First-principles data

According to r2SCAN, Hf2Ag2ZnF14 (space group C2/m) has a volume of the conventional unit cell (38 atoms) of 537.6 Å³.
According to vdW-DF-cx, rhombohedral MoSn2S6 (space group #148) has a unit cell volume (hexagonal axes, Z = 3) of 574.7 Å³.
At the PBEsol level, orthorhombic Fe3Co6InAl2 (space group #71) shows a cell volume V of 280.0 Å³ and a number of atoms in the cell of 24.
According to r2SCAN, La(SH)2Br (space group P21/m) has a unit cell volume of 248.2 Å³ and a number of atoms in the cell of 12.
At the r2SCAN+rVV10 level, triclinic C10H7Fe2NO7Se2 (space group #2) shows a unit cell volume (Z = 2) of 733.7 Å³ and a volume per atom of 12.65 Å³.
At the LDA level, Z-phase TaCrN (space group #129) shows a cell volume V (Z = 2) of 63.88 Å³ and a volume per atom of 10.65 Å³.
At the PBE+U level, rhombohedral GdLaNi7 (space group #166) shows a cell volume (hexagonal axes) of 791.1 Å³, a number of formula units Z of 6 and a volume per atom of 14.65 Å³.
At the PBEsol level, Al4NAs3 (space group Amm2) shows a volume of the unit cell (16 atoms) of 306.0 Å³ and a volume per atom of 19.13 Å³.